| Formula | Theory | Calculated electronic band gap [eV] |
|---|---|---|
| 6H-perovskite Ba3ZnSb2O9 | B3LYP | 4.10 |